Simulation summary

GdCdGa in P-62m by r²SCAN (remark: metallic, and in good metals electrons carry most of the heat) -> bulk over shear modulus 1.42, longitudinal sound speed 4.09 km/s, transverse sound speed 2.46 km/s, mean sound speed 2.72 km/s, Debye temperature 287 K, minimum lattice thermal conductivity 0.63 W/(m K)
W-Mo-Fe compound W6Mo5Fe in P-1 by r²SCAN -> mean Bader basin volume (W) 16.5 Å³, mean Bader basin volume (Mo) 15.1 Å³, mean Bader basin volume (Fe) 12.1 Å³
InAlW2O8 in P-3m1 by r2SCAN+U -> bulk modulus 45 GPa
Ni-Pd compound NiPd5 in P4/mmm by r2SCAN + SOC -> orbital moments (spins along c, Ni) 0.071 μB, orbital moments (spins along a, Ni) 0.068 μB
zirconium indium germanide Zr4InGe in P4/mcc by r²SCAN -> plasma frequency 3.21 eV, rms Fermi velocity 3.30 ×10⁵ m/s, resistivity times mean free path 17.0 ×10⁻¹⁶ Ω m², lowest plasma frequency 2.89 eV, highest plasma frequency 3.78 eV, resistivity times mean free path along best axis 13.7 ×10⁻¹⁶ Ω m²
GdV2O4 in C2 by r2SCAN+U -> electrons per atom (filled shells, Gd 5d) 1.2, band centre from the valence band top (filled shells, Gd 5d) -5.07 eV, electrons per atom (filled shells, Gd 4f) 7.1, band centre from the valence band top (filled shells, Gd 4f) -4.07 eV, electrons per atom (filled shells, V 3d) 3.3, band centre from the valence band top (filled shells, V 3d) -1.90 eV
Nd-Ga compound Nd3Ga in Pm-3m by r²SCAN -> elastic constant (C11) 70.7 GPa, elastic constant (C12) 33.1 GPa, elastic constant (C44) 24.2 GPa
K3NbSe4 in Pnma, Ti on Nb's site, in the growth that favours it most by r2SCAN+rVV10 with HSE06 band edges (remark: further charges may be stable) -> formation energy with Fermi level at valence band top (charge +1) 0.61 eV, formation energy with Fermi level at valence band top (charge 0) 0.34 eV, formation energy with Fermi level at valence band top (charge -1) 1.31 eV
Sc6CoCu5 in Immm by r²SCAN -> shear modulus 45 GPa
a-Ge0.44Si0.23Te0.2Se0.13 by r2SCAN+rVV10 (remark: a learned potential made the glass) -> harmonic heat capacity (100 K) 0.206 J/(g K), harmonic heat capacity (150 K) 0.255 J/(g K), harmonic heat capacity (200 K) 0.283 J/(g K), harmonic heat capacity (250 K) 0.299 J/(g K), harmonic heat capacity (300 K) 0.309 J/(g K), harmonic heat capacity (400 K) 0.320 J/(g K)
barium ruthenium vanadium oxide BaRuVO6 in P312 by r²SCAN (remark: has imaginary modes; without LO-TO splitting) -> highest zone-center phonon 695 cm-1
Y-Pd-Mn-Sn compound Y2PdMn3Sn4 in P-4m2 by HSE12 -> volume 24 Å³/atom